| Formula | Symmetry | Case | observed | Theory | Remark | Result |
|---|---|---|---|---|---|---|
| ordered Mg0.25Cd0.75Te | I-42m, No. 121 | temperature: 300, mass of: Cd, mass: 171.2 | - | Boltzmann equation in r²SCAN, with Cd's mass set to 171.2 | - | wave-like tunneling fraction of the lattice thermal conductivity at 300 K from the Boltzmann transport equation in r2SCAN with the mass of one element altered 2.00 %; 4-phonon to total scattering rate ratio τ_4ph⁻¹/τ_tot⁻¹ for heat-carrying modes with one element's mass rescaled (phonon BTE, r2SCAN, 300 K) 22.0 %; phonon mean free path at 50% cumulative lattice thermal conductivity at 300 K (BTE, r2SCAN, one element's mass changed) 200.8 nm; κL along a at 300 K (BTE, r2SCAN, one element's mass modified) 3.51 W/(m K); b-axis lattice thermal conductivity at 300 K (BTE, r2SCAN) with the atomic mass of one element changed 3.51 W/(m K); phonon thermal conductivity in the c direction at 300 K from the BTE with r2SCAN force constants and one element assigned a different mass 3.33 W/(m K) |
| β-RhBi2 | - | - | - | r²SCAN+rVV10 | - | imaginary dielectric function ε2 (interband only) at 3 eV 17; imaginary dielectric function ε2 (interband only) at 5 eV 8.8 |
| In7Zn2 | P-31m, No. 162 | - | - | vdW-DF-C09 | - | frequency of the lowest Γ-point optical mode (negative values denote imaginary frequencies) -37.00 cm^-1 |
| iron (Fe) | Fm-3m, No. 225 | +1.5% [111] uniaxial strain | unstrained Fe (cubic): saturation moment per atom 2.22 μB (low temperature) | PBEsol+SOC | doubtful | net spin moment 0.45 Bohr magnetons per atom |
| amorphous Al44Si26B18Mg12 oxynitride with 8% N | - | - | - | r²SCAN+rVV10 | a learned potential made the glass | harmonic specific heat at 500 K 1.04 J/(g K); harmonic specific heat at 600 K 1.10 J/(g K) |
| ordered SnTe0.2S0.8 | C2/m, No. 12 | electron carriers | - | HSE06 + spin-orbit coupling | - | thermoelectric power at 600 K and a carrier density of 1e+18 cm⁻³ -2 μV/K; thermoelectric power at 600 K and a carrier density of 1e+19 cm⁻³ -77 μV/K; thermoelectric power at 600 K and a carrier density of 1e+20 cm⁻³ -128 μV/K |
| C4Te6 | P21/c, No. 14 | - | - | rVV10 | - | cell volume per atom 27.5 Å3/atom |
| oxygen difluoride (OF2) | Pnma, No. 62 | under 8 GPa pressure | - | r²SCAN+D3(BJ) | doubtful: the pseudopotential, basis or grid may have caused an error | relative change in volume ΔV/V0 -23.92 % |